HfZrAu2Ga2 [#187] by DFT (r2SCAN) → electric field gradient (EFG) Vzz at hafnium nuclei -9.90 ×10²¹ V/m², (Vxx − Vyy)/Vzz at the Hf site 0.00, magnitude of the Hf quadrupole coupling constant 807 MHz, highest-frequency Hf NQR line 173 MHz, electric field gradient (EFG) Vzz at zirconium nuclei -6.53 ×10²¹ V/m², (Vxx − Vyy)/Vzz at the Zr site 0.00
MgIn3Ga3 [#148] by DFT (r2SCAN) → electric field gradient (EFG) Vzz at magnesium nuclei -0.24 ×10²¹ V/m², (Vxx − Vyy)/Vzz at the Mg site 0.00, magnitude of the Mg quadrupole coupling constant 1.15 MHz, highest-frequency Mg NQR line 0.345 MHz, electric field gradient (EFG) Vzz at indium nuclei -2.19 ×10²¹ V/m², (Vxx − Vyy)/Vzz at the In site 0.97
C22H27Cl2NSn [#5] by r2SCAN+rVV10 → electric field gradient (EFG) Vzz at chlorine nuclei 10.1 ×10²¹ V/m², (Vxx − Vyy)/Vzz at the Cl site 0.13, magnitude of the Cl quadrupole coupling constant 19.9 MHz, highest-frequency Cl NQR line 9.99 MHz
C4H12BrP [#186] by r2SCAN+rVV10 → electric field gradient (EFG) Vzz at phosphorus nuclei 0.40 ×10²¹ V/m², (Vxx − Vyy)/Vzz at the P site 0.00, electric field gradient (EFG) Vzz at bromine nuclei -1.73 ×10²¹ V/m², (Vxx − Vyy)/Vzz at the Br site 0.00, magnitude of the Br quadrupole coupling constant 12.9 MHz, highest-frequency Br NQR line 6.45 MHz
Cs3LaF6 [C2/m] by DFT (r2SCAN) → electric field gradient (EFG) Vzz at lanthanum nuclei -3.31 ×10²¹ V/m², (Vxx − Vyy)/Vzz at the La site 0.85, magnitude of the La quadrupole coupling constant 16.5 MHz, highest-frequency La NQR line 3.26 MHz
MnTa6C3S6 [#12] by DFT (r2SCAN) → electric field gradient (EFG) Vzz at manganese nuclei -2.08 ×10²¹ V/m², (Vxx − Vyy)/Vzz at the Mn site 0.10, magnitude of the Mn quadrupole coupling constant 16.6 MHz, highest-frequency Mn NQR line 4.96 MHz
Ba2MgSnSe5 [#36] by r2SCAN+rVV10 → electric field gradient (EFG) Vzz at magnesium nuclei 1.11 ×10²¹ V/m², (Vxx − Vyy)/Vzz at the Mg site 0.24, magnitude of the Mg quadrupole coupling constant 5.36 MHz, highest-frequency Mg NQR line 1.59 MHz, electric field gradient (EFG) Vzz at tin nuclei 5.50 ×10²¹ V/m², (Vxx − Vyy)/Vzz at the Sn site 0.88
Na5FeO4 [Pbca] by r2SCAN+U → electric field gradient (EFG) Vzz at iron nuclei 1.59 ×10²¹ V/m², (Vxx − Vyy)/Vzz at the Fe site 1
LaPd2In2 [#11] by DFT (r2SCAN) → electric field gradient (EFG) Vzz at lanthanum nuclei 6.83 ×10²¹ V/m², (Vxx − Vyy)/Vzz at the La site 0.07, magnitude of the La quadrupole coupling constant 34.0 MHz, highest-frequency La NQR line 7.28 MHz
Mg2InNbN4 [#31] by DFT (r2SCAN) → electric field gradient (EFG) Vzz at magnesium nuclei 0.44 ×10²¹ V/m², (Vxx − Vyy)/Vzz at the Mg site 0.88, magnitude of the Mg quadrupole coupling constant 2.13 MHz, highest-frequency Mg NQR line 0.573 MHz, electric field gradient (EFG) Vzz at indium nuclei -4.01 ×10²¹ V/m², (Vxx − Vyy)/Vzz at the In site 0.28
Sr8AgBi5 [#82] by r2SCAN+rVV10 → electric field gradient (EFG) Vzz at silver nuclei -1.53 ×10²¹ V/m², (Vxx − Vyy)/Vzz at the Ag site 0.00
LiVMoO6 [#8] by DFT (r2SCAN) → electric field gradient (EFG) Vzz at lithium nuclei -0.172 ×10²¹ V/m², (Vxx − Vyy)/Vzz at the Li site 0.80, magnitude of the Li quadrupole coupling constant 0.166 MHz, highest-frequency Li NQR line 0.091 MHz, electric field gradient (EFG) Vzz at vanadium nuclei -4.78 ×10²¹ V/m², (Vxx − Vyy)/Vzz at the V site 0.65
La2Se2S [Ibam] by r2SCAN+rVV10 → electric field gradient (EFG) Vzz at sulfur nuclei -2.88 ×10²¹ V/m², (Vxx − Vyy)/Vzz at the S site 0.41, magnitude of the S quadrupole coupling constant 4.84 MHz, highest-frequency S NQR line 2.48 MHz
Sr2Ni2Ag [Immm] by DFT (r2SCAN) → electric field gradient (EFG) Vzz at strontium nuclei -5.34 ×10²¹ V/m², (Vxx − Vyy)/Vzz at the Sr site 0.97, magnitude of the Sr quadrupole coupling constant 39.4 MHz, highest-frequency Sr NQR line 6.03 MHz, electric field gradient (EFG) Vzz at nickel nuclei 2.19 ×10²¹ V/m², (Vxx − Vyy)/Vzz at the Ni site 0.10
Cs2RbSiF7 [#65] by DFT (r2SCAN) → electric field gradient (EFG) Vzz at rubidium nuclei 1.12 ×10²¹ V/m², (Vxx − Vyy)/Vzz at the Rb site 0.58, magnitude of the Rb quadrupole coupling constant 3.61 MHz, highest-frequency Rb NQR line 1.90 MHz
BaAgAu2 [#166] by DFT (r2SCAN) → electric field gradient (EFG) Vzz at barium nuclei -6.34 ×10²¹ V/m², (Vxx − Vyy)/Vzz at the Ba site 0.00, magnitude of the Ba quadrupole coupling constant 36.2 MHz, highest-frequency Ba NQR line 18.1 MHz, electric field gradient (EFG) Vzz at silver nuclei 10.4 ×10²¹ V/m², (Vxx − Vyy)/Vzz at the Ag site 0.00
Na3ScCr2O6 [#12] by r2SCAN+U → electric field gradient (EFG) Vzz at scandium nuclei 2.97 ×10²¹ V/m², (Vxx − Vyy)/Vzz at the Sc site 0.06, magnitude of the Sc quadrupole coupling constant 15.8 MHz, highest-frequency Sc NQR line 3.38 MHz, electric field gradient (EFG) Vzz at chromium nuclei 0.37 ×10²¹ V/m², (Vxx − Vyy)/Vzz at the Cr site 0.26
Zr3Ir4 [#148] by DFT (r2SCAN) → electric field gradient (EFG) Vzz at zirconium nuclei -5.07 ×10²¹ V/m², (Vxx − Vyy)/Vzz at the Zr site 0.61, magnitude of the Zr quadrupole coupling constant 21.6 MHz, highest-frequency Zr NQR line 6.09 MHz
Y4ScZn5 [#123] by DFT (r2SCAN) → electric field gradient (EFG) Vzz at scandium nuclei 1.06 ×10²¹ V/m², (Vxx − Vyy)/Vzz at the Sc site 0.00, magnitude of the Sc quadrupole coupling constant 5.62 MHz, highest-frequency Sc NQR line 1.20 MHz
PuO3 [#221] by r2SCAN+U → electric field gradient (EFG) Vzz at oxygen nuclei 7.47 ×10²¹ V/m², (Vxx − Vyy)/Vzz at the O site 0.42, magnitude of the O quadrupole coupling constant 4.63 MHz, highest-frequency O NQR line 1.34 MHz
TlBaTaSe4 [P21/m] by r2SCAN+rVV10 → electric field gradient (EFG) Vzz at tantalum nuclei -7.92 ×10²¹ V/m², (Vxx − Vyy)/Vzz at the Ta site 0.65, magnitude of the Ta quadrupole coupling constant 607 MHz, highest-frequency Ta NQR line 124 MHz
Mn4O7F [#4] by r2SCAN+U → electric field gradient (EFG) Vzz at fluorine nuclei -10.5 ×10²¹ V/m², (Vxx − Vyy)/Vzz at the F site 0.86
Y6Ir5Al7 [#193] by DFT (r2SCAN) → electric field gradient (EFG) Vzz at yttrium nuclei 4.00 ×10²¹ V/m², (Vxx − Vyy)/Vzz at the Y site 0.49
MgPtTeO6 [#163] by DFT (r2SCAN) → electric field gradient (EFG) Vzz at magnesium nuclei -0.065 ×10²¹ V/m², (Vxx − Vyy)/Vzz at the Mg site 0.00, magnitude of the Mg quadrupole coupling constant 0.314 MHz, highest-frequency Mg NQR line 0.094 MHz, electric field gradient (EFG) Vzz at tellurium nuclei 6.87 ×10²¹ V/m², (Vxx − Vyy)/Vzz at the Te site 0.00